Ti2Pd2InBi intermetallic (I-42d), (001) surface, half a plane of Pd termination above Ti2InBi, from the bulk band edges by HSE06 => surface EA 3.70 eV
Cu2ZnSiTeSe3 (P1), temperature: 600, bands: hse06, carriers: electrons, doping: 19 by phonons at Γ and the response to a field (r2SCAN+rVV10) => static dielectric constant used in AMSET 11.0, ħω_po 30 meV
GaV2O5 (C2/c), at 300 K by r2SCAN+U => a-axis κph within one 100 nm crystallite 3.9 W/m·K, phonon thermal conductivity in the b direction inside one 100 nm grain 3.5 W/m·K, grain-interior phonon thermal conductivity parallel to c at 100 nm grain size 2.6 W/m·K
Zr2NiAl intermetallic (P21/m) by r2SCAN => calculated band-gap energy 0.00 eV
SrLaSbTe (R3m), substitutional carbon on the antimony site by r2SCAN+rVV10 with HSE06 band edges (remark: further charges may be stable) => number of singly occupied orbitals in the 0 charge state 1, number of singly occupied orbitals in the -1 charge state 0.00
potassium sodium iodide KNa4I5 (Immm) by r2SCAN => r2SCAN band gap without spin-orbit coupling 4.43 eV
Ag4SiS4 (C2) by r2SCAN (remark: has imaginary modes; without LO-TO splitting) => highest Γ-point phonon frequency 495 cm-1
Ti5Rh6In intermetallic (P2/m) by r2SCAN => In 5p electron count per atom (filled states) 2.5, occupied In 5p band center relative to the Fermi level -3.65 eV
Fe2Ni3 intermetallic (R-3m) by r2SCAN => log-log slope of magnetic moment versus volume 0.55, bulk modulus (K) 195 GPa
CrCmO4 (I4122) by r2SCAN+U => absolute value of the spin moment μS at the Cr site (SOC included) 0.89 Bohr magnetons, magnitude of the Cm spin magnetic moment with spin-orbit coupling 6.23 Bohr magnetons, net spin moment μS from a spin-orbit calculation 7.83 μB per formula unit
CaLiScIn (F-43m) by PBEsol => formation energy from the elements -0.25 eV/atom
film of LaN(100) on SrS(100) by r2SCAN+rVV10 with HSE06 band edges => valence-band edge of LaN above that of SrS 1.58 eV, conduction-band edge of LaN above that of SrS -1.19 eV
magnesium zinc oxide Mg3ZnO4 (P-43m) by r2SCAN => mean Bader charge on magnesium atoms 1.73 e, mean Bader charge on zinc atoms 1.23 e, mean Bader charge on oxygen atoms -1.60 e
C6H8ClNO (P21/c) by r2SCAN+rVV10 => hull distance 200 meV per atom, atomization energy per atom 4.62 eV/atom, volumetric mass density 1.50 g/cm³
rubidium cobalt actinium fluoride Rb2Co3AcF12 (R-3) by HSE06 => maximum absolute local magnetic moment on Co (atomic-sphere integration) 2.86 Bohr magnetons
barium lutetium copper sulfide BaLuCuS3 (Cmcm) by HSE06 => E_onset (α = 10 μm⁻¹) 3.947 eV, reflectance at 589 nm 21.45 %, refractive index at a wavelength of 589 nm 2.725, k (589 nm) 0.000, refractive index at a wavelength of 193 nm 2.407, k (193 nm) 1.443
rubidium sodium rhodium fluoride Rb2NaRh3F12 (R-3m) by r2SCAN => formation energy from the elements -2.25 eV/atom
lanthanum magnesium indium germanide LaMgInGe2 (P3m1) by r2SCAN => nearest-neighbour Mg–Ge distance 2.71 Å, nearest-neighbour In–Ge distance 2.76 Å, nearest-neighbour La–Ge distance 3.13 Å
TiCo3Ir2Al2 intermetallic (P-4m2) by r2SCAN + spin-orbit coupling => MAE/V -3.46 MJ/m³, E_MCA -0.75 meV per magnetic atom, spin magnetisation 0.53 T
Fe2V4O13 (iron tetrapolyvanadate) (P21/c) by r2SCAN+U => effective mass of electrons 18.00 m_0
CaNi3P2 (C2/m) by r2SCAN => ratio of absorption cross-section to particle volume for a small sphere suspended in water at wavelengths of 400 to 700 nm 23 μm²/μm³, ratio of absorption cross-section to particle volume for a small sphere suspended in water at wavelengths of 700 to 1350 nm 7.7 μm²/μm³
YB6(111)/CaSb2O6(11-20) by r2SCAN+rVV10 (remark: this method failed a lab check: work of separation) => work per unit area to separate the interface into two free surfaces 2.34 J m-2
palladium indium fluoride PdInF6 (P-1) by PBEsol => N(E) within ~0.4 eV of EF 0.472 states/eV per atom
scandium sulfide Sc5S2 (C2/c), (001) surface, 6.2 Å thick layer by r2SCAN+D3(BJ)-ATM => WF 3.32 eV
C12H16CaK2N12O16 (C2/m) by r2SCAN+rVV10 => K 3p electron count per atom (filled states) 6.0, occupied K 3p band centre relative to the VBM -10.61 eV, C 2p electron count per atom (filled states) 1.8, occupied C 2p band centre relative to the VBM -6.30 eV, O 2p electron count per atom (filled states) 4.8, occupied O 2p band centre relative to the VBM -2.71 eV
Ta5FeRu6 intermetallic (Immm) by r2SCAN => magnetization M 0.00 Bohr magnetons per atom
La2InSbO7 (Imma) by r2SCAN => formation energy from the elements -2.73 eV/atom
potassium vanadium sulfide KV5S8 (Cm) by r2SCAN => average phonon frequency of the K atoms 101 cm-1, average phonon frequency of the V atoms 214 cm-1, average phonon frequency of the S atoms 263 cm-1
rubidium magnesium rhodium chloride RbMgRhCl6 (P312) by r2SCAN+rVV10 shifted to the HSE06 gap => static refractive index n(0) 1.78, ε_inf 3.18, refractive index at a wavelength of 589 nm 1.83, long-wavelength birefringence 0.031, refractive-index anisotropy at 589 nm 0.042, V-number 21
potassium tungsten oxide K5WO6 (C2/m) by r2SCAN => ρλ along the worst axis 241 ×10⁻¹⁶ Ω m², degree of spin polarization of the current -100 %
hafnium molybdenum niobium nitride HfMo2NbN4 (Pmm2) by LDA => average volume per atom 10.1 Å³/atom
magnesium indium tin arsenide MgIn2SnAs4 (I-42m), holes by HSE06 + spin-orbit coupling => maximum power factor divided by relaxation time at 300 K 7.3 ×10¹⁰ W/(m K² s), maximum power factor divided by relaxation time at 600 K 27 ×10¹⁰ W/(m K² s), maximum power factor divided by relaxation time at 900 K 53 ×10¹⁰ W/(m K² s)